Computed values

Compound	Symmetry	Method	Remark	Result
PbSe2	I4/mcm	TPSS	-	unit cell volume (Z = 4) 325.0 Å³
C14H17NO2	P2_1	r2SCAN+rVV10	-	volume of the unit cell (68 atoms) 556.2 Å³
Ca2TiSiO6	I4/m	HSE06	-	volume of the conventional unit cell 201.4 Å³; number of formula units Z 2
PtRbCs	F-43m	r²SCAN	-	unit-cell volume 510.1 Å³; number of atoms in the cell 12
Fe3CoGa	Cm	r2SCAN+rVV10	-	unit cell volume 236.4 Å³; number of formula units Z 4
Li2SrGeO2S2	C2	r²SCAN	-	volume of the unit cell 279.5 Å³; number of atoms in the cell 16
TiGe3O8	C222	r²SCAN	-	conventional cell volume (24 atoms) 256.8 Å³; volume per atom 10.70 Å³
zinc-blende GeC	-	r²SCAN	-	volume of the conventional unit cell (Z = 4) 96.62 Å³
CdZn2BeS4	P-42m	SevenNet-0 (machine-learned potential)	-	volume of the unit cell (8 atoms) 159.5 Å³; volume per atom 19.93 Å³
InAs	-	r2SCAN+rVV10	-	cell volume (Z = 4) 225.0 Å³
ZnRh2Ta	Fm-3m	r²SCAN	-	unit cell volume 233.3 Å³; number of formula units Z 4
Sn2Ge3Si3	Cm	MACE-MPA-0 (machine-learned potential)	-	cell volume V (16 atoms) 395.6 Å³
NiRh2Hf	P4/mmm	GGA-PBEsol	-	unit cell volume 56.26 Å³; number of atoms in the cell 4
AlNi2	Pnma	PET-OMat-S (machine-learned potential)	-	unit-cell volume (Z = 4) 138.0 Å³
Ga3Si5P2	Pmm2	GGA-PBEsol	-	unit-cell volume (Z = 2) 408.2 Å³
Nb2TaC3	P-3m1	MACE-MPA-0 (machine-learned potential)	-	volume of the conventional unit cell 68.13 Å³; number of atoms in the cell 6; volume per atom 11.35 Å³
GaLuS2	R-3m	HSE06+D3	-	unit cell volume (hexagonal axes) 274.1 Å³; number of formula units Z 3
Sn3Se2Te	P-3m1	SevenNet-0 (machine-learned potential)	-	volume of the conventional unit cell (Z = 1) 176.1 Å³
YRhGe	Pnma	r2SCAN+rVV10	-	volume of the conventional unit cell (Z = 4) 222.1 Å³
Pt2TiSe6	P-3m1	rev-vdW-DF2	-	cell volume (9 atoms) 198.2 Å³; volume per atom 22.02 Å³
PbAl8	I4/mmm	LDA	-	unit cell volume (18 atoms) 313.6 Å³; volume per atom 17.42 Å³
BSBr	Pca21	HSE06+D3	-	unit cell volume 227.0 Å³; number of formula units Z 4
CoAl3	Imm2	GGA-PBEsol	-	unit cell volume (8 atoms) 108.7 Å³
Cd5ZnSe6	P31m	r²SCAN	-	unit cell volume (12 atoms) 332.9 Å³
Pd5TcSc6	Cmmm	r²SCAN	-	cell volume V (Z = 2) 422.4 Å³
CSi2	P3m1	GFN1-xTB (tight binding)	doubtful: it relaxed to a cell whose proportions differ from the given one's by over 8%	unit cell volume 173.3 Å³; number of atoms in the cell 12
AlMg2NaS4	I-42m	r²SCAN	-	cell volume V (Z = 2) 362.9 Å³; volume per atom 22.68 Å³
Ag3Pd5	Cmmm	r²SCAN	-	volume of the conventional unit cell 251.5 Å³; number of atoms in the cell 16; volume per atom 15.72 Å³
ScCaGe	P4/nmm	r2SCAN+rVV10	-	conventional cell volume (6 atoms) 147.7 Å³
Mg2SeTe	R3m	LDA	-	unit cell volume (hexagonal axes) 342.9 Å³; number of atoms in the cell 12
GaIn2La6Ge	F222	GGA-PBEsol	-	unit cell volume 1148 Å³; number of formula units Z 4
IrRu3	Immm	r²SCAN	-	volume of the unit cell (8 atoms) 114.7 Å³